Simulation summary

With r²SCAN, we obtain for Ag4TeS5 (I4/m) a unit-cell volume (20 atoms) of 389.2 Å³.